r2SCAN gives hexagonal AsGdNi (P63/mmc, #194) a unit cell volume of 111.4 Å³ and a number of atoms in the cell of 6.
r2SCAN+rVV10 gives orthorhombic AlNaSiTe4 (I222, #23) a unit cell volume (Z = 2) of 456.4 Å³ and a volume per atom of 32.60 Å³.
r2SCAN+rVV10 predicts that tetragonal BiGa (P4/nmm, #129) has a unit cell volume of 110.6 Å³ and a number of formula units Z of 2.
LDA predicts that Rb2AsSiH (P21/m) has a unit cell volume of 258.1 Å³ and a number of formula units Z of 2.
PBEsol gives rhombohedral HgIn14Se14 (R3, #146) a unit cell volume (hexagonal axes, 87 atoms) of 2712 Å³ and a volume per atom of 31.17 Å³.
MACE-MPA-0 (machine-learned potential) gives ZrTiSe4 (P-4m2) a unit cell volume of 136.3 Å³ and a number of formula units Z of 1.
PET-OMAD-S (machine-learned potential) predicts that orthorhombic ClKO4 (Pnma, #62) has a unit cell volume (Z = 4) of 365.6 Å³.
r2SCAN gives cubic CsRbS (F-43m, #216) a unit cell volume (12 atoms) of 510.2 Å³.